Simulation summary

[r2SCAN+rVV10] In3SbTe2 (space group I4/mmm): average interband ε₂ between 800 and 2500 nm = 15
[r2SCAN] HfZrTiNi2Pd2As4 (space group Pm): average atomic basin volume of hafnium from Bader analysis = 13.3 Å³, average atomic basin volume of zirconium from Bader analysis = 13.7 Å³, average atomic basin volume of titanium from Bader analysis = 10.7 Å³, average atomic basin volume of nickel from Bader analysis = 13.0 Å³, average atomic basin volume of palladium from Bader analysis = 17.9 Å³, average atomic basin volume of arsenic from Bader analysis = 20.5 Å³
[MACE-MPA-0 (machine-learned potential)] lithium bismuthate (space group R3c): G_H = 50.31 GPa, Young's modulus (Voigt–Reuss–Hill average) = 124.9 GPa, C11 = 143.3 GPa, C12 = 41.22 GPa, C13 = 50.01 GPa, C33 = 155.3 GPa
[r2SCAN+rVV10] TbZrSb (space group I4/mmm): occupation n_5d per Tb atom = 2.3, centroid of the occupied Tb 5d PDOS (E_F = 0) = -1.86 eV, occupation n_4d per Zr atom = 3.2, centroid of the occupied Zr 4d PDOS (E_F = 0) = -1.45 eV, occupation n_5s per Sb atom = 1.4, centroid of the occupied Sb 5s PDOS (E_F = 0) = -9.91 eV
[r2SCAN+rVV10 shifted to the HSE06 gap] Pb4PoS3 (space group Amm2): long-wavelength limit of the optical refractive index n_∞ = 4.03, optical permittivity ε_opt = 16.2, 589 nm refractive index = 5.35, optical birefringence (λ → ∞) = 0.064, birefringence value (Δn) at λ = 589 nm = 0.422, direct absorption edge (α = 1 μm⁻¹) = 1.08 eV
[r2SCAN] MgAg4Al2 (space group R-3m): spectral width of the hyperbolic regime = 0.00 eV, average interband ε₂ between 800 and 2500 nm = 37
[r2SCAN] Sc5Sn2Ge2 (space group Cmce): occupation n_4s per Ge atom = 1.4, centroid of the occupied Ge 4s PDOS (E_F = 0) = -8.58 eV, occupation n_4p per Ge atom = 3.3, centroid of the occupied Ge 4p PDOS (E_F = 0) = -2.45 eV
[r2SCAN+rVV10] K2Ni(C4O2S2)2·2H2O (space group P21/c): size of the Ni NMR quadrupolar coupling C_Q = 71.8 MHz, highest nuclear quadrupole resonance frequency of nickel = 36.9 MHz